Simulation summary

GeF3 [P4_2/mcm] by DFT-r2SCAN => minimum Ge–F interatomic distance 1.79 Å